With r²SCAN, we obtain for ordered Sn$_{0.5}$Ge$_{0.3}$Si$_{0.2}$ (#8) a cell volume V (20 atoms) of 561.7 Å³.

With r²SCAN, we obtain for HoNbO$_3$ (#46) a volume of the unit cell (Z = 8) of 499.6 Å³.